Calculated properties

Formula  Method  Remark  Vibrational entropy at 300 K [k_B per atom]  Vibrational zero-point energy [meV atom⁻¹]
glassy Si-Al-Ca-O (cation ratio Si:Al:Ca = 56:38:6)  r2SCAN+rVV10  a learned potential made the glass  1.73  97.8
glassy Si22.6Al16.3O44N17.1  r2SCAN+rVV10  a learned potential made the glass  1.50  101
glassy germanium-arsenic-tellurium (10 at.% Ge, 13 at.% As and 77 at.% Te)  r2SCAN+rVV10  a learned potential made the glass  5.88  19.0
glassy germanium-arsenic-tellurium (32 at.% Ge, 38 at.% As and 30 at.% Te)  r2SCAN+rVV10  a learned potential made the glass  4.94  25.4
glassy antimony-tellurium-selenium (16 at.% Sb, 34 at.% Te and 50 at.% Se)  r2SCAN+rVV10  a learned potential made the glass  5.71  19.9
glassy arsenic-selenium (6 at.% As and 94 at.% Se)  r2SCAN+rVV10  a learned potential made the glass  5.40  24.2
glassy Zr-Si-Y-O (cation ratio Zr:Si:Y = 63:29:8)  r2SCAN+rVV10  a learned potential made the glass  2.10  78.3
glassy Hf/In-doped SnO2 (15 cation % Hf and 5 cation % In)  r2SCAN+rVV10  a learned potential made the glass  2.37  68.6